Simulation summary

DFT-r2SCAN predicts that FeRh5Pd2 (space group I4/mmm) has a number of electrons in occupied 3d states per Fe atom of 6.4, a centre of gravity of the occupied Fe 3d states with respect to the Fermi energy of -3.58 eV, a number of electrons in occupied 4d states per Rh atom of 8.2, a centre of gravity of the occupied Rh 4d states with respect to the Fermi energy of -2.73 eV, a number of electrons in occupied 4d states per Pd atom of 9.2 and a centre of gravity of the occupied Pd 4d states with respect to the Fermi energy of -3.07 eV.
DFT-r2SCAN gives monoclinic Li2ZrO3 (space group C2/c) a number of electrons in occupied 4d states per Zr atom of 1.8, a zirconium 4d band centre (filled states only, valence band top at zero) of -2.75 eV, a number of electrons in occupied 2p states per O atom of 5.1 and an oxygen 2p band centre (filled states only, valence band top at zero) of -1.65 eV.